According to r2SCAN meta-GGA, hexagonal Be4 Na1 O7 Sb1 (P63mc) has a Cv (T = 50 K) of 17 J/(mol K), a Cv (T = 100 K) of 57 J/(mol K), a Cv (T = 200 K) of 135 J/(mol K), a Cv (T = 298 K) of 196 J/(mol K), a Cv (T = 600 K) of 280 J/(mol K) and a Cv (T = 1000 K) of 307 J/(mol K).
According to r2SCAN+U, trigonal As2 Mn1 O6 (P-31m) has a Cv (T = 50 K) of 15.3 J/(mol K), a Cv (T = 100 K) of 50.4 J/(mol K), a Cv (T = 200 K) of 113.4 J/(mol K), a Cv (T = 298 K) of 154.8 J/(mol K), a Cv (T = 600 K) of 201.6 J/(mol K) and a Cv (T = 1000 K) of 216.0 J/(mol K).
According to r2SCAN meta-GGA, LaCuMgSe3 (P21/m) has a Cv (T = 50 K) of 55.2 J/(mol K), a Cv (T = 100 K) of 107.4 J/(mol K), a Cv (T = 200 K) of 136.8 J/(mol K), a Cv (T = 298 K) of 143.4 J/(mol K), a Cv (T = 600 K) of 148.2 J/(mol K) and a Cv (T = 1000 K) of 148.8 J/(mol K).
At the r2SCAN meta-GGA level, Ba4In6O13 (Iba2) shows a Cv (T = 50 K) of 122 J/(mol K), a Cv (T = 100 K) of 269 J/(mol K), a Cv (T = 200 K) of 419 J/(mol K), a Cv (T = 298 K) of 485 J/(mol K), a Cv (T = 600 K) of 547 J/(mol K) and a Cv (T = 1000 K) of 564 J/(mol K).
According to r2SCAN meta-GGA, AuIr5S8 (F-43m) has a Cv (T = 50 K) of 78 J/(mol K), a Cv (T = 100 K) of 167 J/(mol K), a Cv (T = 200 K) of 272 J/(mol K), a Cv (T = 298 K) of 309 J/(mol K), a Cv (T = 600 K) of 339 J/(mol K) and a Cv (T = 1000 K) of 346 J/(mol K).
According to r2SCAN+rVV10, orthorhombic Cl4 Lu1 Na1 (Pbcn) has a Cv (T = 50 K) of 54.6 J/(mol K), a Cv (T = 100 K) of 100.2 J/(mol K), a Cv (T = 200 K) of 133.2 J/(mol K), a Cv (T = 298 K) of 141.6 J/(mol K), a Cv (T = 600 K) of 147.6 J/(mol K) and a Cv (T = 1000 K) of 148.8 J/(mol K).
At the r2SCAN+rVV10 level, tetragonal Cs1 Mg1 Sb1 (P4/nmm) shows a Cv (T = 50 K) of 37.2 J/(mol K), a Cv (T = 100 K) of 57.3 J/(mol K), a Cv (T = 200 K) of 69.3 J/(mol K), a Cv (T = 298 K) of 72.0 J/(mol K), a Cv (T = 600 K) of 74.1 J/(mol K) and a Cv (T = 1000 K) of 74.7 J/(mol K).
At the r2SCAN+U level, triclinic In6 Mg1 O12 W1 (P-1) shows a Cv (T = 50 K) of 60 J/(mol K), a Cv (T = 100 K) of 162 J/(mol K), a Cv (T = 200 K) of 314 J/(mol K), a Cv (T = 298 K) of 392 J/(mol K), a Cv (T = 600 K) of 468 J/(mol K) and a Cv (T = 1000 K) of 486 J/(mol K).